Calculated properties

IrMn2Ti3 [P4/mmm, No. 123] by DFT (r2SCAN) -> Drude plasma energy ħΩ_p 4.03 eV, RMS Fermi velocity 4.45 ×10⁵ m/s, product of resistivity and mean free path 14.8 ×10⁻¹⁶ Ω m², minimum unscreened plasma frequency 3.36 eV, largest principal plasma frequency 4.33 eV, ρλ product along the best axis 12.5 ×10⁻¹⁶ Ω m²
BaGe2O5 [Cmce, No. 64], temperature: 300 by Boltzmann equation in the hybrid HSE06 -> average lattice thermal conductivity at 300 K from the Boltzmann transport equation (HSE06) 4.09 W m-1 K-1, HSE06-BTE phonon thermal conductivity at 300 K, minimised over all directions 2.04 W m-1 K-1, lattice thermal conductivity anisotropy ratio κ_max/κ_min at 300 K (BTE, HSE06) 2.77, mode-averaged relative phonon linewidth ⟨Γ/ω⟩ (HSE06 + BTE, 300 K) 1.93 %, relative coherence contribution to the lattice thermal conductivity at 300 K (BTE, HSE06) 8.11 %
Cs5CoO2Te [P4/mmm] by r2SCAN+rVV10 -> average electron effective mass 0.95 m0
Ag8Al [C2/m, No. 12] by PET-OMat-S (machine-learned potential) -> volume per atom 17 Å³/atom
O24Ti7Zr5 [P2, No. 3] by r2SCAN with spin–orbit coupling -> r²SCAN bandgap including SOC 3.29 eV
Au7Bi2Ga [P-4m2, No. 115] by DFT (r2SCAN) -> Drude plasma energy ħΩ_p 4.51 eV, RMS Fermi velocity 6.67 ×10⁵ m/s, product of resistivity and mean free path 17.4 ×10⁻¹⁶ Ω m², minimum unscreened plasma frequency 3.17 eV, largest principal plasma frequency 5.05 eV, ρλ product along the best axis 14.2 ×10⁻¹⁶ Ω m²
aluminum tetraoxycarbide (110) covered by boron (10-11) by r2SCAN+rVV10 -> minimum distance across the interface d_min 1.42 angstrom
GeB4O7 [Pmn21] by DFT (r2SCAN) -> highest linear electro-optical (Pockels) coefficient 4.61 pm/V, max. electro-optic FOM (n³r) 30.0 pm/V, largest n³r divided by the dielectric constant along the field 2.90 pm/V
Al2GaPt8 [Immm, No. 71] by DFT (r2SCAN) -> optical absorption per unit volume of a small spherical particle in water between 400 and 700 nm 15 μm²/μm³, optical absorption per unit volume of a small spherical particle in water between 700 and 1350 nm 4.4 μm²/μm³
Os3P6Sb2W [Cm, No. 8], on the lattice of WMo3P6Sb2 by hybrid DFT (HSE06) -> DOS within ~0.4 eV of E_F 0.257 states/eV per atom
NbSbSe4 [C2/m] by r2SCAN+rVV10 -> ΔH_f -0.6 eV atom⁻¹
Cu2Mg3Sr [P6/mmm, No. 191] by DFT (r2SCAN) -> optical absorption per unit volume of a small spherical particle in water between 400 and 700 nm 27 μm²/μm³, optical absorption per unit volume of a small spherical particle in water between 700 and 1350 nm 2.7 μm²/μm³
AlNaSSe [R3m, No. 160] by PBEsol+SOC -> computed lowest direct bandgap 2.231 eV
ordered ZrSn0.5Si0.5Te [P-4m2, No. 115] by DFT (r2SCAN) -> ΔH_f -0.8 eV atom⁻¹
Ba2Mn2O5 [Pbam, No. 55] by r2SCAN+U -> ΔE_hull 22 meV atom⁻¹, mass per unit volume 6.08 g/cc
Cr2RhIr [Pmmm] by r2SCAN with spin–orbit coupling -> orbital contribution to the Cr magnetic moment with spins oriented along the a axis 0.023 μB, μ_orb of Cr (spins ∥ c) 0.025 μB